Calculated properties

- AlCu4K4F15 [P-1]: r2SCAN meta-GGA unit cell volume (24 atoms) 315.4 Å³
- Al2O3 [C2/c]: r2SCAN meta-GGA unit cell volume (20 atoms) 170.2 Å³
- LiTmAg3Al [R3m]: r2SCAN meta-GGA unit cell volume (hexagonal axes) 340.0 Å³, number of formula units Z 3
- Y6AsTe3Se2 [C2/m]: r²SCAN+rVV10 unit cell volume 634.6 Å³, number of atoms in the cell 24
- NiWTi2 [Fm-3m]: HSEsol+SOC unit cell volume 225.6 Å³, number of atoms in the cell 16
- CuCd2Ti6 [Fmmm]: DFT (PBEsol) unit cell volume 599.4 Å³, number of atoms in the cell 36
- Bi5Ni2ScY2 [P-4m2]: r²SCAN+rVV10 unit cell volume (80 atoms) 1966 Å³, volume per atom 24.58 Å³
- AlCu4Ni2 [R3m]: PET-OMat-S (machine-learned potential) unit cell volume (hexagonal axes, 21 atoms) 249.4 Å³
- Ga3NiRh2Zr3 [P-62m]: r2SCAN meta-GGA unit cell volume 148.1 Å³, number of atoms in the cell 9, volume per atom 16.45 Å³
- MoTiC [R3m]: MACE-MPA-0 (machine-learned potential) unit cell volume (hexagonal axes) 112.4 Å³, number of atoms in the cell 9
- ZnSnSe2 [I-42d]: optB86b-vdW unit cell volume 405.2 Å³, number of atoms in the cell 16
- Al2In3P2As3 [Cm]: SevenNet-l3i5 (machine-learned potential) unit cell volume 518.2 Å³, number of atoms in the cell 20
- fluorite-type Sn2Pt: optB88-vdW unit cell volume (12 atoms) 291.5 Å³
- Au5Ge [C2/m]: DFT (PBEsol) unit cell volume 207.6 Å³, number of formula units Z 2
- Li2TaNbO6 [C2]: DFT (PBE) unit cell volume 250.8 Å³, number of atoms in the cell 20, volume per atom 12.54 Å³
- GaAlSrS4 [I222]: HSE12 unit cell volume 330.6 Å³, number of atoms in the cell 14
- GaPtTi [P6_3/mmc]: r2SCAN meta-GGA unit cell volume (Z = 2) 91.38 Å³
- SnPd2Ti [I4/mmm]: r²SCAN+D3(BJ)-ATM unit cell volume (Z = 2) 130.6 Å³
- CaLuV2O6 [P21]: r²SCAN+U unit cell volume (Z = 2) 217.2 Å³, volume per atom 10.86 Å³
- Cu4PdSr [P-6m2]: HSE12s unit cell volume (6 atoms) 102.3 Å³
- Zr2Y2Se3S3 [Pm]: MACE-MPA-0 (machine-learned potential) unit cell volume 258.3 Å³, number of formula units Z 1
- Al2TiSi [Cmcm]: HSE06 hybrid DFT unit cell volume (Z = 4) 244.3 Å³
- rocksalt CdTe [Fm-3m]: SCAN unit cell volume (8 atoms) 223.1 Å³
- Al3GaYN5 [Imm2]: DFT (PBEsol) unit cell volume 238.6 Å³, number of atoms in the cell 20
- PdNi3La2Sb4 [P4/nmm]: r2SCAN meta-GGA unit cell volume (Z = 2) 416.6 Å³
- CoB [P-6m2]: SCAN unit cell volume 16.20 Å³, number of atoms in the cell 2, volume per atom 8.098 Å³
- AlInS3 [P6_1]: r2SCAN meta-GGA unit cell volume (Z = 6) 714.6 Å³, volume per atom 23.82 Å³
- OsNbLiSi [F-43m]: DFT (PBE) unit cell volume 223.8 Å³, number of atoms in the cell 16
- D022 Al3Nb: PBE+D3 unit cell volume (8 atoms) 123.4 Å³
- GaK3O3 [C2/m]: r2SCAN meta-GGA unit cell volume 495.6 Å³, number of formula units Z 4
- Mn2ZrAs2 [I4/mmm]: MACE-MPA-0 (machine-learned potential) (remark: doubtful: it relaxed to a cell whose proportions differ from the given one's by over 8%) unit cell volume (10 atoms) 158.0 Å³, volume per atom 15.80 Å³
- Al2GeTe [I-42d]: PET-OMAD-S (machine-learned potential) unit cell volume 424.7 Å³, number of formula units Z 4, volume per atom 26.55 Å³